DFT results

With r²SCAN, we obtain for Y$_4$GaSn$_3$ intermetallic [Pmm2, No. 25] an interband contribution to ε$_2$ at 0.5 eV of 26, an interband contribution to ε$_2$ at 0.75 eV of 26, an interband contribution to ε$_2$ at 1 eV of 18, an interband contribution to ε$_2$ at 1.25 eV of 13, an interband contribution to ε$_2$ at 1.5 eV of 13 and an interband contribution to ε$_2$ at 2 eV of 14.

Calculations on Sc$_{11}$Ir$_4$Al$_9$ intermetallic [Cmmm, No. 65] with r²SCAN yield an interband contribution to ε$_2$ at 3 eV of 14 and an interband contribution to ε$_2$ at 5 eV of 9.7.

Calculations on Nb$_{12}$PtGa$_3$ intermetallic [Pmmm, No. 47] with r²SCAN yield an interband contribution to ε$_2$ at 3 eV of 20 and an interband contribution to ε$_2$ at 5 eV of 11.

With r²SCAN, we obtain for rubidium silver fluoride (RbAgF$_3$) [I4/mcm, No. 140] an interband contribution to ε$_2$ at 0.5 eV of 44, an interband contribution to ε$_2$ at 0.75 eV of 11, an interband contribution to ε$_2$ at 1 eV of 4.4, an interband contribution to ε$_2$ at 1.25 eV of 2.0, an interband contribution to ε$_2$ at 1.5 eV of 1.2 and an interband contribution to ε$_2$ at 2 eV of 0.82.

With r²SCAN, we obtain for Ti$_2$GeSi [Amm2, No. 38] an interband contribution to ε$_2$ at 0.5 eV of 67, an interband contribution to ε$_2$ at 0.75 eV of 50, an interband contribution to ε$_2$ at 1 eV of 35, an interband contribution to ε$_2$ at 1.25 eV of 26, an interband contribution to ε$_2$ at 1.5 eV of 23 and an interband contribution to ε$_2$ at 2 eV of 18.

With r²SCAN, we obtain for vanadium ruthenium silicide (V$_{12}$RuSi$_3$) [Pmmm, No. 47] an interband contribution to ε$_2$ at 3 eV of 20 and an interband contribution to ε$_2$ at 5 eV of 10.

Calculations on La$_2$CuSn$_3$ intermetallic [Fmmm, No. 69] with r²SCAN yield an interband contribution to ε$_2$ at 3 eV of 16 and an interband contribution to ε$_2$ at 5 eV of 8.1.

Calculations on Cu11As3 [Amm2] with r²SCAN yield an interband contribution to ε$_2$ at 0.5 eV of 88, an interband contribution to ε$_2$ at 0.75 eV of 68, an interband contribution to ε$_2$ at 1 eV of 45, an interband contribution to ε$_2$ at 1.25 eV of 35, an interband contribution to ε$_2$ at 1.5 eV of 32 and an interband contribution to ε$_2$ at 2 eV of 24.

Calculations on NbPdCu$_2$ intermetallic [Pmmn, No. 59] with r²SCAN yield an interband contribution to ε$_2$ at 3 eV of 17 and an interband contribution to ε$_2$ at 5 eV of 9.0.

With r²SCAN+rVV10, we obtain for La$_8$Bi$_3$Te$_4$Se [R$\bar{3}$m, No. 166] an interband contribution to ε$_2$ at 0.5 eV of 16, an interband contribution to ε$_2$ at 0.75 eV of 4.7, an interband contribution to ε$_2$ at 1 eV of 2.1, an interband contribution to ε$_2$ at 1.25 eV of 1.7, an interband contribution to ε$_2$ at 1.5 eV of 2.1 and an interband contribution to ε$_2$ at 2 eV of 5.5.

Calculations on Sr$_3$Mg$_2$Al$_9$ intermetallic [Immm, No. 71] with r²SCAN yield an interband contribution to ε$_2$ at 3 eV of 16 and an interband contribution to ε$_2$ at 5 eV of 3.2.

Calculations on strontium calcium gallium silicide (SrCaGa$_2$Si$_2$) [P6$_3$/mmc, No. 194] with r²SCAN yield an interband contribution to ε$_2$ at 0.5 eV of 12, an interband contribution to ε$_2$ at 0.75 eV of 13, an interband contribution to ε$_2$ at 1 eV of 11, an interband contribution to ε$_2$ at 1.25 eV of 8.6, an interband contribution to ε$_2$ at 1.5 eV of 4.4 and an interband contribution to ε$_2$ at 2 eV of 5.9.

Calculations on Ca$_2$AuZn$_6$ intermetallic [P$\bar{3}$m1, No. 164] with r²SCAN yield an interband contribution to ε$_2$ at 0.5 eV of 127, an interband contribution to ε$_2$ at 0.75 eV of 66, an interband contribution to ε$_2$ at 1 eV of 43, an interband contribution to ε$_2$ at 1.25 eV of 35, an interband contribution to ε$_2$ at 1.5 eV of 32 and an interband contribution to ε$_2$ at 2 eV of 15.

With r²SCAN+rVV10, we obtain for barium gold selenide (Ba$_4$AuSe$_3$) [Pm$\bar{3}$m, No. 221] an interband contribution to ε$_2$ at 0.5 eV of 1.0, an interband contribution to ε$_2$ at 0.75 eV of 0.07, an interband contribution to ε$_2$ at 1 eV of 0.01, an interband contribution to ε$_2$ at 1.25 eV of 0.01, an interband contribution to ε$_2$ at 1.5 eV of 0.06 and an interband contribution to ε$_2$ at 2 eV of 0.24.

Calculations on TiV2B2 [P4/mbm] with r²SCAN yield an interband contribution to ε$_2$ at 0.5 eV of 49, an interband contribution to ε$_2$ at 0.75 eV of 31, an interband contribution to ε$_2$ at 1 eV of 22, an interband contribution to ε$_2$ at 1.25 eV of 20, an interband contribution to ε$_2$ at 1.5 eV of 23 and an interband contribution to ε$_2$ at 2 eV of 25.

With r²SCAN, we obtain for AgAu$_3$Sn$_2$ intermetallic [Cmcm, No. 63] an interband contribution to ε$_2$ at 0.5 eV of 94, an interband contribution to ε$_2$ at 0.75 eV of 60, an interband contribution to ε$_2$ at 1 eV of 45, an interband contribution to ε$_2$ at 1.25 eV of 38, an interband contribution to ε$_2$ at 1.5 eV of 25 and an interband contribution to ε$_2$ at 2 eV of 19.

Calculations on strontium copper tin selenide (SrCuSn$_2$Se$_4$) [Cmcm, No. 63] with r²SCAN+rVV10 yield an interband contribution to ε$_2$ at 3 eV of 19 and an interband contribution to ε$_2$ at 5 eV of 9.6.

Calculations on barium bismuth platinum oxide (Ba$_2$BiPtO$_6$) [Fm$\bar{3}$m, No. 225] with r²SCAN yield an interband contribution to ε$_2$ at 3 eV of 7.4 and an interband contribution to ε$_2$ at 5 eV of 1.4.

Calculations on yttrium nickel phosphide (Y$_2$NiP$_2$) [P6$_3$/mmc, No. 194] with r²SCAN yield an interband contribution to ε$_2$ at 3 eV of 9.2 and an interband contribution to ε$_2$ at 5 eV of 8.1.

With r²SCAN, we obtain for MgPd2Zn10 [Fmmm] an interband contribution to ε$_2$ at 3 eV of 9.9 and an interband contribution to ε$_2$ at 5 eV of 3.8.

Calculations on magnesium platinum copper boride (Mg$_2$Pt$_4$Cu$_2$B) [I4/mmm, No. 139] with r²SCAN yield an interband contribution to ε$_2$ at 3 eV of 12 and an interband contribution to ε$_2$ at 5 eV of 5.9.

Calculations on Ca5AuZn2 [I4/mcm] with r²SCAN yield an interband contribution to ε$_2$ at 0.5 eV of 76, an interband contribution to ε$_2$ at 0.75 eV of 48, an interband contribution to ε$_2$ at 1 eV of 37, an interband contribution to ε$_2$ at 1.25 eV of 26, an interband contribution to ε$_2$ at 1.5 eV of 15 and an interband contribution to ε$_2$ at 2 eV of 9.2.

Calculations on Sc4AuC2P [P-6m2] with r²SCAN yield an interband contribution to ε$_2$ at 0.5 eV of 22, an interband contribution to ε$_2$ at 0.75 eV of 17, an interband contribution to ε$_2$ at 1 eV of 15, an interband contribution to ε$_2$ at 1.25 eV of 7.7, an interband contribution to ε$_2$ at 1.5 eV of 5.9 and an interband contribution to ε$_2$ at 2 eV of 23.

With r²SCAN, we obtain for Ta3Ga [Cmcm] an interband contribution to ε$_2$ at 3 eV of 18 and an interband contribution to ε$_2$ at 5 eV of 13.